DFT results

NbMoS4 (R3m) by r2SCAN+D3(BJ) -> cell volume V (hexagonal axes) 332.1 Å³, number of atoms in the cell 18, volume per atom 18.45 Å³
orthorhombic perovskite LaYO₃ by SevenNet-0+D3(BJ) (machine-learned potential) -> cell volume V (20 atoms) 305.4 Å³, volume per atom 15.27 Å³
LuHf₂O₄(AsO₄) (I4̄2m) by r2SCAN -> cell volume V 271.9 Å³, number of formula units Z 2, volume per atom 11.33 Å³
Ta3Mo (Immm) by HSE03 -> cell volume V 139.0 Å³, number of formula units Z 2
RuIrO₄ (Pmn2₁) by LDA -> cell volume V (12 atoms) 122.2 Å³
Nb₂V₃Ni (R3̄m) by vdW-DF2 -> cell volume V (hexagonal axes, 18 atoms) 277.9 Å³
PdSn (Pnma) by PBEsol -> cell volume V 151.8 Å³, number of formula units Z 4
In6GaB2Al3Sb12 (P1) by MACE-MPA-0 (machine-learned potential) -> cell volume V 739.8 Å³, number of formula units Z 1
YAuAs₂ (P4/nmm) by SevenNet-0 (machine-learned potential) -> cell volume V 165.5 Å³, number of atoms in the cell 8
beta-LiAl by optB86b-vdW -> cell volume V 256.8 Å³, number of atoms in the cell 16, volume per atom 16.05 Å³
VAs₂O₄ (P4₂/mbc) by r2SCAN+U -> cell volume V 403.8 Å³, number of atoms in the cell 28
LiMnS2 (P21/c) by r2SCAN -> cell volume V (16 atoms) 258.7 Å³
AuIn₂ (Fm3̄m) by PET-MAD-S 1.6 (machine-learned potential) -> cell volume V 284.1 Å³, number of atoms in the cell 12, volume per atom 23.68 Å³
Sr₃NiN₂O (P4/mmm) by r2SCAN -> cell volume V 125.8 Å³, number of formula units Z 1, volume per atom 17.97 Å³
K₂PbHfSe₄ (P2/m) by r2SCAN -> cell volume V 230.9 Å³, number of formula units Z 1, volume per atom 28.86 Å³
Bi₂GeTe₄ (R3̄m) by optB88-vdW -> cell volume V (hexagonal axes) 699.1 Å³, number of formula units Z 3
Sr₃Ga₂O₆ (R3c) by r2SCAN -> cell volume V (hexagonal axes, 198 atoms) 3168 Å³
LuCrSn (Pnma) by PBE -> cell volume V (Z = 4) 268.4 Å³, volume per atom 22.37 Å³
Ba₂IrPdIn₄ (Amm2) by PBEsol -> cell volume V (16 atoms) 409.7 Å³
Cd₂HfSnO₆ (R3) by PBEsol -> cell volume V (hexagonal axes) 375.6 Å³, number of formula units Z 3, volume per atom 12.52 Å³
rock-salt ZnO (Fm-3m) by PBE+D3(BJ) -> cell volume V (Z = 4) 79.91 Å³, volume per atom 9.989 Å³
Y₂Ru₃Si₅ (P4/mnc) by r2SCAN -> cell volume V 642.0 Å³, number of atoms in the cell 40
Hf₃Ti₃CuTe₂ (P6̄2m) by PET-OMAD-S (machine-learned potential) -> cell volume V 169.9 Å³, number of atoms in the cell 9
WMo₃TiC₅ (Amm2) by PET-OMat-S (machine-learned potential) -> cell volume V (20 atoms) 209.7 Å³